| Crystal | Space group | Theory | Result |
|---|---|---|---|
| BaCaHf2O6 (barium calcium hafnium oxide) | P4/mmm | SevenNet-l3i5 (machine-learned potential) | unit cell volume 143.2 Å³; number of atoms in the cell 10 |
| Nb3CrMn2AlSi2 | Amm2 | DFT (r2SCAN) | unit cell volume 271.3 Å³; number of formula units Z 2 |
| InNbO3 | Fd-3m | DFT (r2SCAN) | unit cell volume (80 atoms) 1183 Å³ |
| K3YNb2O8 (potassium yttrium niobium oxide) | P-3m1 | MACE-MPA-0 (machine-learned potential) | unit cell volume (14 atoms) 263.0 Å³ |
| tetragonal rutile SnO2 | - | MS-B86bl | unit cell volume (6 atoms) 74.45 Å³; volume per atom 12.41 Å³ |
| Pb3Mg3Sb2WO14 | P321 | DFT (PBE) | unit cell volume 366.2 Å³; number of atoms in the cell 23 |
| Sr2GeS4 | P21/m | DFT (PBEsol) | unit cell volume 341.0 Å³; number of atoms in the cell 14 |
| NaCoF3 | Cc | DFT (PBE) | unit cell volume (20 atoms) 385.8 Å³ |
| intermetallic IrPt | I41/amd | PET-OMAD-S (machine-learned potential) | unit cell volume 116.1 Å³; number of atoms in the cell 8 |
| Cd2B2O5 | P-1 | DFT (r2SCAN) | unit cell volume (Z = 2) 210.8 Å³; volume per atom 11.71 Å³ |
| intermetallic YPt2Sn2 | P4/nmm | DFT (r2SCAN) | unit cell volume 217.5 Å³; number of formula units Z 2 |
| Hf4N3 (hafnium nitride) | I4/mmm | DFT (r2SCAN) | unit cell volume 185.2 Å³; number of formula units Z 2 |
| ZrPdGeSi | Pmn21 | AM05 | unit cell volume 128.7 Å³; number of atoms in the cell 8 |
| Hf3ZrS6Se2 | Cm | PBE+D3(BJ) | unit cell volume (24 atoms) 535.7 Å³ |
| Cd2Hg3Se2Te3 | Cm | revPBE | unit cell volume 683.8 Å³; number of formula units Z 2 |
| Pd4Pt4Te (palladium platinum telluride) | I4/mmm | DFT (r2SCAN) | unit cell volume 282.6 Å³; number of formula units Z 2 |
| GeSi4C5 | P3m1 | DFT (PBE) | unit cell volume 109.1 Å³; number of formula units Z 1 |
| diamond cubic Si | Fd-3m | SCAN | unit cell volume (8 atoms) 159.7 Å³ |
| Na7Co2O6 | C2/c | r2SCAN+rVV10 | unit cell volume (Z = 4) 829.2 Å³ |
| intermetallic TiNbCu3Al | Amm2 | BEEF-vdW | unit cell volume 174.7 Å³; number of formula units Z 2 |
| Sc8C3N | R-3m | DFT (r2SCAN) | unit cell volume (hexagonal axes) 617.8 Å³; number of atoms in the cell 36 |
| Ni3Zn2Sn | P-3m1 | MACE-MPA-0 (machine-learned potential) | unit cell volume 79.90 Å³; number of atoms in the cell 6 |
| InVO4 (indium vanadium oxide) | I41/amd | DFT (r2SCAN) | unit cell volume (Z = 4) 293.3 Å³; volume per atom 12.22 Å³ |
| ZrIr2B2 (zirconium iridium boride) | P31 | DFT (r2SCAN) | unit cell volume 182.2 Å³; number of atoms in the cell 15 |
| FePtInO5 (iron platinum indium oxide) | P1 | r2SCAN+U | unit cell volume (64 atoms) 716.8 Å³ |
| GeZrO4 | Cmmm | PW91 | unit cell volume (12 atoms) 139.3 Å³; volume per atom 11.61 Å³ |
| CsCl-type PbTe | - | GFN1-xTB (tight binding) | unit cell volume (Z = 1) 50.79 Å³; volume per atom 25.40 Å³ |
| GaInN2 (gallium indium nitride) | P3m1 | optB88-vdW | unit cell volume 56.33 Å³; number of atoms in the cell 4 |
| CaWO4 (calcium tungsten oxide) | I41/a | PET-MAD-S 1.6 (machine-learned potential) | unit cell volume (Z = 4) 312.6 Å³ |
| Mo3Al3SiGe2 | C2 | PET-OMat-S (machine-learned potential) | unit cell volume 268.9 Å³; number of atoms in the cell 18 |
| CuCo2IO6 | R3 | CHGNet 0.3.0 (machine-learned potential) | unit cell volume (hexagonal axes, 30 atoms) 325.9 Å³ |
| GeO2 | C2 | rigid-ion Morse (force field) | unit cell volume (24 atoms) 536.9 Å³; volume per atom 22.37 Å³ |